First-principles data

compound; space group; case; functional; result
YInSe2; R3m; -; PET-OMAD-S (machine-learned potential); softest optical mode frequency at q = 0 (negative if unstable) 48.23 1/cm
GdAuZn2; Cmcm, no. 63; -; r2SCAN; total magnetic moment per atom 1.91 Bohr magnetons per atom
Ca4Sb2S; I-42d, no. 122; electron carriers; HSE06 + SOC; "thermoelectric power (TEP) at 300 K with doping of 1e+18 per cubic centimetre -474 μV K⁻¹; thermoelectric power (TEP) at 300 K with doping of 1e+19 per cubic centimetre -284 μV K⁻¹; thermoelectric power (TEP) at 300 K with doping of 1e+20 per cubic centimetre -143 μV K⁻¹; thermoelectric power (TEP) at 300 K with doping of 1e+21 per cubic centimetre -87 μV K⁻¹"
C20H18F4N2NiO6; P-1, no. 2; -; r2SCAN+rVV10; "C44 10.2 GPa; C55 15.1 GPa; C66 9.1 GPa; C14 3.5 GPa; C15 -8.3 GPa; C16 -3.6 GPa"